Computed values

Compound  Symmetry  Functional  Remark  Result
K₂MgPb  Cmcm  r²SCAN  -  unit cell volume (Z = 4) 639.7 Å³; volume per atom 39.98 Å³
GaKTe₂  I4̄2d  HSE06  -  unit-cell volume 589.8 Å³; number of atoms in the cell 16
LaNb₇O₁₉  P6̄c2  r²SCAN  -  cell volume 677.7 Å³; number of atoms in the cell 54
WC-type NNb  P6̄m2  r²SCAN+rVV10  -  unit-cell volume (2 atoms) 22.07 Å³
VIrAl  P63/mmc  PBE  -  cell volume 84.42 Å³; number of atoms in the cell 6; volume per atom 14.07 Å³
BiGeTe₃  R3̄  MACE-MPA-0+D3(BJ) (machine-learned potential)  -  unit cell volume (hexagonal axes, 30 atoms) 965.4 Å³
CFe₂Ga  C2/m  HSE06  not the ground state  cell volume 84.75 Å³; number of atoms in the cell 8; volume per atom 10.59 Å³
Sr2FeO3H  Immm  HSE12s  -  unit cell volume 182.4 Å³; number of atoms in the cell 14; volume per atom 13.03 Å³
CsLuCdTe3  Cmcm  MACE-MPA-0 (machine-learned potential)  -  cell volume V (24 atoms) 909.9 Å³
Ca₃Hg₄Sr₃  Amm2  PBE  -  unit-cell volume 632.4 Å³; number of formula units Z 2; volume per atom 31.62 Å³
CuMgMn₃O₁₂Ti₃  P1  r²SCAN  -  cell volume 205.0 Å³; number of atoms in the cell 20; volume per atom 10.25 Å³
K3RbCdP2  R3m  PBEsol  -  unit cell volume (hexagonal axes, 21 atoms) 760.5 Å³; volume per atom 36.22 Å³
Eu₃N₇W₂  I4/mmm  PBE  -  cell volume V (24 atoms) 321.4 Å³
ordered Sn₀.₂₅Si₀.₇₅  Fmm2  GFN1-xTB (tight binding)  -  unit cell volume (16 atoms) 407.1 Å³
rutile O₂Ti  P4₂/mnm  Buckingham (force field)  -  conventional cell volume (6 atoms) 60.73 Å³; volume per atom 10.12 Å³
Ta3S2  Aem2  r²SCAN  -  conventional cell volume (Z = 8) 733.2 Å³